Computed values

r2SCAN+U run on NiInPuO₆ (P-31c) finished: effective mass of electrons = 4.80 m0
r2SCAN meta-GGA run on Pm₆ReO₁₂ (R-3) finished: effective mass of electrons = 7.80 m0